DFT results

| Formula | Space group | Theory | Remark | Result |
|---|---|---|---|---|
| SrAg2SiSe2S2 | C2, No. 5 | DFT-r2SCAN | - | mh at 20° to [001] 0.30 mₑ; hole effective mass at 20° from the normal to the bc plane 0.39 mₑ; hole effective mass along b 0.73 mₑ |
| K0.5Ag0.5NbO3/SrSn0.25Ti0.75O3, strained to KTa0.5Sb0.5O3 (001) | - | a dielectric-dependent hybrid+SOC | this method failed a lab check: barrier for electrons | conduction band discontinuity ΔEc (positive if higher in SrSn0.25Ti0.75O3) 0.644 eV |